Simulation summary

When BaMgSn2Se6 (P-62m) is calculated with r²SCAN, the volume of the unit cell is 305.1 Å³ and the number of formula units Z is 1.

When Sc5Ag4Sn (P4/mmm) is calculated with HSE, the volume of the unit cell is 207.2 Å³ and the number of atoms in the cell is 10.

We ran r2SCAN+U on Sr3BiFe2O9 (P-3m1) and found that its volume of the unit cell (Z = 1) is 190.3 Å³.

When SrCu7O12 (Im-3) is calculated with MACE-MPA-0 (machine-learned potential), the volume of the unit cell is 404.7 Å³ and the number of formula units Z is 2.